According to PET-OMAD-S (machine-learned potential), chalcopyrite copper gallium telluride [I-42d, no. 122] has a unit cell volume of 430.8 Å³ and a number of atoms in the cell of 16. At the PBEsol level, Sc4N2Se3 [C2/m, no. 12] shows a unit cell volume of 333.2 Å³ and a number of formula units Z of 2. At the PBEsol level, MnSi2P4 [Cm, no. 8] shows a unit cell volume of 214.2 Å³ and a number of formula units Z of 2. According to PET-OMAD-S (machine-learned potential), CuPt-ordered InGaSb2 [R3m] has a unit cell volume (hexagonal axes) of 378.9 Å³ and a number of atoms in the cell of 12. According to LDA, ZrIr4Zn [F-43m, no. 216] has a unit cell volume (Z = 4) of 380.8 Å³ and a volume per atom of 15.86 Å³. According to PBE+D4, Bi2Sb2Se3Te3 [Cm] has a unit cell volume of 613.9 Å³ and a number of formula units Z of 2. According to PET-OMAD-S (machine-learned potential), ScTlS2 [P6_3/mmc, no. 194] has a unit cell volume of 177.2 Å³, a number of formula units Z of 2 and a volume per atom of 22.15 Å³. At the r2SCAN level, Mg2Ta2O7 [P-1, no. 2] shows a unit cell volume of 138.4 Å³ and a number of atoms in the cell of 11. At the r2SCAN+D3(BJ) level, WMoTe2Se2 [Pm, no. 6] shows a unit cell volume of 277.7 Å³, a number of formula units Z of 2 and a volume per atom of 23.15 Å³. According to r2SCAN+U, LiVTcO4 [Cm] has a unit cell volume of 293.2 Å³ and a number of atoms in the cell of 28. According to r2SCAN+rVV10, Ba2Au [C2/m, no. 12] has a unit cell volume of 520.4 Å³, a number of atoms in the cell of 12 and a volume per atom of 43.37 Å³. At the r2SCAN+D3 level, AuBe5-type ZrNi5 [F-43m] shows a unit cell volume of 289.2 Å³ and a number of atoms in the cell of 24.